First-principles data

1. cesium terbium fluoride Cs3TbF6 (space group Fm-3m, no. 225): r2SCAN shifted to the HSE06 gap (remark: 4f levels left out) refractive index at long wavelengths 1.47, electronic permittivity 2.15, refractive index at 589 nm 1.47, Abbe number 81, onset of direct absorption at 1 per μm 7.89 eV, computed onset above band gap 0.22 eV
2. NaNi2(SeO4)2(OH)·H2O (space group Cm, no. 8): r2SCAN+U shifted to the HSE06 gap refractive index at long wavelengths 1.76, electronic permittivity 3.09, refractive index at 589 nm 1.78, birefringence at long wavelengths 0.047, birefringence at 589 nm 0.049, Abbe number 46
3. TiAl2I4Br4 (space group C2/m, no. 12): r2SCAN+U+rVV10 shifted to the HSE06 gap refractive index at long wavelengths 1.93, electronic permittivity 3.74, refractive index at 589 nm 1.99, birefringence at long wavelengths 0.073, birefringence at 589 nm 0.082, Abbe number 24
4. CdTl2Br3Cl (space group Immm, no. 71): r2SCAN+rVV10 shifted to the HSE06 gap refractive index at long wavelengths 2.06, electronic permittivity 4.26, refractive index at 589 nm 2.15, birefringence at long wavelengths 0.108, birefringence at 589 nm 0.133, Abbe number 17
5. potassium rhodium neptunium selenide K2Rh2NpSe6 (space group C2/m, no. 12): r2SCAN+rVV10 shifted to the HSE06 gap refractive index at long wavelengths 2.91, electronic permittivity 8.46, refractive index at 589 nm 3.72, birefringence at long wavelengths 0.475, birefringence at 589 nm 1.217, onset of direct absorption at 1 per μm 1.87 eV
6. C10H20N2O3 (space group P1, no. 1): r2SCAN+rVV10 shifted to the HSE06 gap refractive index at long wavelengths 1.56, electronic permittivity 2.44, refractive index at 589 nm 1.58, birefringence at long wavelengths 0.087, birefringence at 589 nm 0.093, Abbe number 60
7. C14H15FN2O2S (space group P-1, no. 2): r2SCAN+rVV10 shifted to the HSE06 gap refractive index at long wavelengths 1.78, electronic permittivity 3.16, refractive index at 589 nm 1.83, birefringence at long wavelengths 0.148, birefringence at 589 nm 0.195, Abbe number 18
8. InRbAs2O7 (space group P-1, no. 2): r2SCAN shifted to the HSE06 gap refractive index at long wavelengths 1.68, electronic permittivity 2.84, refractive index at 589 nm 1.71, birefringence at long wavelengths 0.010, birefringence at 589 nm 0.010, Abbe number 47
9. gadolinium vanadate (space group P4/nbm, no. 125): r2SCAN shifted to the HSE06 gap refractive index at long wavelengths 2.22, electronic permittivity 4.91, refractive index at 589 nm 2.29, birefringence at long wavelengths 0.140, birefringence at 589 nm 0.156, Abbe number 23
10. radium thorium sulfide Ra2ThS4 (space group Pbam, no. 55): r2SCAN+rVV10 shifted to the HSE06 gap refractive index at long wavelengths 2.21, electronic permittivity 4.90, refractive index at 589 nm 2.31, birefringence at long wavelengths 0.047, birefringence at 589 nm 0.059, Abbe number 17
11. LiMo3O16P3 (space group P-1, no. 2): r2SCAN+U shifted to the HSE06 gap refractive index at long wavelengths 1.92, electronic permittivity 3.67, refractive index at 589 nm 1.98, birefringence at long wavelengths 0.164, birefringence at 589 nm 0.163, onset of direct absorption at 1 per μm 3.02 eV
12. K2UO4 (space group Pbam): r2SCAN shifted to the HSE06 gap refractive index at long wavelengths 1.82, electronic permittivity 3.31, refractive index at 589 nm 1.86, birefringence at long wavelengths 0.174, birefringence at 589 nm 0.200, Abbe number 30
13. Tl2AsOF5 (space group I4mm, no. 107): r2SCAN+rVV10 shifted to the HSE06 gap refractive index at long wavelengths 1.75, electronic permittivity 3.07, refractive index at 589 nm 1.79, birefringence at long wavelengths 0.029, birefringence at 589 nm 0.037, Abbe number 32
14. AgWP2O8 (space group C2/m, no. 12): r2SCAN+U shifted to the HSE06 gap refractive index at long wavelengths 1.88, electronic permittivity 3.54, refractive index at 589 nm 1.97, birefringence at long wavelengths 0.035, birefringence at 589 nm 0.092, onset of direct absorption at 1 per μm 1.91 eV
15. Cs3B6H12S4Br (space group P6_3mc, no. 186): r2SCAN shifted to the HSE06 gap refractive index at long wavelengths 1.77, electronic permittivity 3.14, refractive index at 589 nm 1.80, birefringence at long wavelengths 0.007, birefringence at 589 nm 0.008, Abbe number 38
16. La2GeBrCl (space group P3m1): r2SCAN+rVV10 shifted to the HSE06 gap refractive index at long wavelengths 3.23, electronic permittivity 10.4, refractive index at 589 nm 2.89, birefringence at long wavelengths 0.649, birefringence at 589 nm 1.066, onset of direct absorption at 1 per μm 0.88 eV